Simulation summary

potassium hexafluorotitanate(IV) in P63mc | r²SCAN (remark: signs depend on the cell's orientation) | electrons' part of the Pockels coefficient (r13) -0.06 pm/V | electrons' part of the Pockels coefficient (r51) -0.07 pm/V | electrons' part of the Pockels coefficient (r33) 0.00 pm/V
Hg2CdZnS4 in I-42m | r²SCAN (remark: signs depend on the cell's orientation) | electrons' part of the Pockels coefficient (r41) 3.74 pm/V | electrons' part of the Pockels coefficient (r63) 3.65 pm/V
zinc(II) sulfide in P3m1 | r²SCAN (remark: signs depend on the cell's orientation) | electrons' part of the Pockels coefficient (r33) -1.55 pm/V | electrons' part of the Pockels coefficient (r13) 0.74 pm/V | electrons' part of the Pockels coefficient (r51) 0.74 pm/V | electrons' part of the Pockels coefficient (r22) 0.67 pm/V
Ge1 O5 Pb3 in P21 | r²SCAN (remark: signs depend on the cell's orientation) | electrons' part of the Pockels coefficient (r61) -0.01 pm/V | electrons' part of the Pockels coefficient (r63) -0.16 pm/V | electrons' part of the Pockels coefficient (r32) -0.07 pm/V | electrons' part of the Pockels coefficient (r43) -0.07 pm/V | electrons' part of the Pockels coefficient (r22) 0.42 pm/V | electrons' part of the Pockels coefficient (r52) -0.17 pm/V
Ag3 Nb1 S4 in P-43m | r2SCAN and r2SCAN+rVV10 (remark: signs depend on the cell's orientation) | electrons' part of the Pockels coefficient (r41) 0.56 pm/V
Ag1 Al1 Se4 Si1 in I-4 | r2SCAN and r2SCAN+rVV10 (remark: signs depend on the cell's orientation) | electrons' part of the Pockels coefficient (r41) -1.95 pm/V | electrons' part of the Pockels coefficient (r63) -1.88 pm/V | electrons' part of the Pockels coefficient (r51) 0.17 pm/V | electrons' part of the Pockels coefficient (r13) 0.17 pm/V
Ga2 Si1 Te1 in I-42d | r2SCAN and r2SCAN+rVV10 (remark: signs depend on the cell's orientation) | electrons' part of the Pockels coefficient (r41) 3.93 pm/V | electrons' part of the Pockels coefficient (r63) 3.84 pm/V
ordered Ba0.5Sr0.5Y2O4 in Pmc21 | r²SCAN (remark: signs depend on the cell's orientation) | electrons' part of the Pockels coefficient (r33) -0.04 pm/V | electrons' part of the Pockels coefficient (r23) 0.02 pm/V | electrons' part of the Pockels coefficient (r13) 0.01 pm/V | electrons' part of the Pockels coefficient (r51) 0.01 pm/V | electrons' part of the Pockels coefficient (r42) 0.02 pm/V
La1 O2 S1 Sc1 in P4mm | r²SCAN (remark: signs depend on the cell's orientation) | electrons' part of the Pockels coefficient (r33) -3.57 pm/V | electrons' part of the Pockels coefficient (r51) 1.44 pm/V | electrons' part of the Pockels coefficient (r13) 1.40 pm/V
Nb3O7F in Cm | r²SCAN (remark: signs depend on the cell's orientation) | electrons' part of the Pockels coefficient (r33) 1.72 pm/V | electrons' part of the Pockels coefficient (r51) 0.56 pm/V | electrons' part of the Pockels coefficient (r13) 0.63 pm/V | electrons' part of the Pockels coefficient (r42) 0.12 pm/V | electrons' part of the Pockels coefficient (r23) 0.14 pm/V | electrons' part of the Pockels coefficient (r11) 0.01 pm/V
B5 Ca3 La3 O15 in P63mc | r²SCAN (remark: signs depend on the cell's orientation) | electrons' part of the Pockels coefficient (r13) 0.13 pm/V | electrons' part of the Pockels coefficient (r33) -0.58 pm/V | electrons' part of the Pockels coefficient (r51) 0.13 pm/V
Ba1 N4 Ta2 in Cc | r²SCAN (remark: signs depend on the cell's orientation) | electrons' part of the Pockels coefficient (r11) -1.96 pm/V | electrons' part of the Pockels coefficient (r23) -1.06 pm/V | electrons' part of the Pockels coefficient (r42) -1.09 pm/V | electrons' part of the Pockels coefficient (r31) 0.94 pm/V | electrons' part of the Pockels coefficient (r53) 0.97 pm/V | electrons' part of the Pockels coefficient (r33) 0.77 pm/V